Calculated properties

Within r2SCAN+D3(BJ), ordered Cd0.25Hg0.25Zn0.5S (I-42m) is found to have a lowest optical phonon at the zone centre (negative if imaginary) of 47.89 cm⁻¹, a mean electronic relative permittivity of 6.160 and a long-wavelength refractive index (mean over directions) of 2.482. ordered MoS0.5SeTe0.5 (Pm) was studied in DFT (LDA), where its lowest optical phonon at the zone centre (negative if imaginary) equals 107.5 cm⁻¹. Nb5Mo3 (P4/mmm) (at 3 GPa) was studied in DFT-HSE06, where its lowest optical phonon at the zone centre (negative if imaginary) equals 47.18 cm⁻¹. FePt2Ni (P4/mmm) (-1.5% uniaxial strain along [001]) was studied in HSEsol, where its lowest optical phonon at the zone centre (negative if imaginary) equals 112.7 cm⁻¹. W2GaC (R3m) was studied in MACE-MPA-0 (machine-learned potential), where its lowest optical phonon at the zone centre (negative if imaginary) equals 84.84 cm⁻¹. AlYZn4 (P6/mmm) was studied in HISS, where its lowest optical phonon at the zone centre (negative if imaginary) equals 65.94 cm⁻¹. InAu2AsSe4 (P1) was studied in DFT-PBEsol, where its lowest optical phonon at the zone centre (negative if imaginary) equals 25.99 cm⁻¹. Within DFT-r2SCAN, ordered MgS0.4Te0.6 (I-4m2) is found to have a lowest optical phonon at the zone centre (negative if imaginary) of 43.92 cm⁻¹, a mean electronic relative permittivity of 4.645, a long-wavelength refractive index (mean over directions) of 2.155 and a birefringence (extraordinary less ordinary index) of 0.008. Within MACE-MPA-0 (machine-learned potential), Cu3PO4 (P-43m) is found to have a lowest optical phonon at the zone centre (negative if imaginary) of -106.1 cm⁻¹. Within SevenNet-0 (machine-learned potential), PdPtAgGa (I4/mmm) is found to have a lowest optical phonon at the zone centre (negative if imaginary) of 71.97 cm⁻¹. Within PET-OMat-S+D3(BJ) (machine-learned potential), Au2HgGeS2Se2 (C2) is found to have a lowest optical phonon at the zone centre (negative if imaginary) of 37.79 cm⁻¹. Cu2MgSiSeTe3 (Cm) was studied in SevenNet-l3i5 (machine-learned potential), where its lowest optical phonon at the zone centre (negative if imaginary) equals 50.40 cm⁻¹. D022 VNi3 (+1.6% uniaxial strain along [001]) was studied in CHGNet 0.3.0 (machine-learned potential), where its lowest optical phonon at the zone centre (negative if imaginary) equals 123.9 cm⁻¹. Within DFT-HSE06, ordered CdS0.25Se0.25Te0.5 (R3m) (+1% biaxial strain in the (0001) plane) is found to have a lowest optical phonon at the zone centre (negative if imaginary) of 26.33 cm⁻¹. CaNi2LiZn2 (P-3m1) was studied in MACE-MPA-0 (machine-learned potential), where its lowest optical phonon at the zone centre (negative if imaginary) equals 60.39 cm⁻¹. Hg3S2Te (Imm2) was studied in DFT-PBEsol, where its lowest optical phonon at the zone centre (negative if imaginary) equals 20.62 cm⁻¹. ordered AuBr0.5I0.5 (P-421m) (+0.5% uniaxial strain along [110]) was studied in HSE06+D3(BJ) (remark: doubtful: it relaxed to a cell whose proportions differ from the given one's by over 8%), where its lowest optical phonon at the zone centre (negative if imaginary) equals 23.76 cm⁻¹. ScPb (Cmcm) was studied in DFT-PBEsol, where its lowest optical phonon at the zone centre (negative if imaginary) equals 39.98 cm⁻¹. Within Stillinger-Weber (force field), CdZnHg2STe3 (Amm2) (-0.8% biaxial strain in the (001) plane) is found to have a lowest optical phonon at the zone centre (negative if imaginary) of 43.85 cm⁻¹. LiBaAgVSe4 (I-4) was studied in PET-OMat-S (machine-learned potential), where its lowest optical phonon at the zone centre (negative if imaginary) equals 23.90 cm⁻¹. IrPt3Rh4 (R-3m) was studied in DFT-r2SCAN, where its lowest optical phonon at the zone centre (negative if imaginary) equals 101.9 cm⁻¹. Within DFT-PBEsol, Lu3HfPd4 (Cm) (+1.6% uniaxial strain along [001], other dimensions held) is found to have a lowest optical phonon at the zone centre (negative if imaginary) of 26.15 cm⁻¹. ordered Sr0.5Ba0.5O2 (C2/m) was studied in r2SCAN+D3(BJ)-ATM, where its lowest optical phonon at the zone centre (negative if imaginary) equals 87.30 cm⁻¹, its mean electronic relative permittivity equals 3.263 and its long-wavelength refractive index (mean over directions) equals 1.806. CaAg2Te2 (P-3m1) was studied in AM05, where its lowest optical phonon at the zone centre (negative if imaginary) equals 49.40 cm⁻¹.